WC predicts that Pd₂Ge (No. 129) (remark: doubtful: it includes the strain energy of another functional's geometry) has an energy per atom referenced to the P6̄2m structure of 55.66 meV/atom.